Simulation summary

Crystal  Symmetry  Method  r2SCAN band gap with spin-orbit coupling [eV]  experiment
delafossite LaCuO2  R-3m  r2SCAN+SOC  2.68  -
α-sulfur  Fddd, #70  r2SCAN+SOC  2.24  band gap = 2.65 eV (298 K)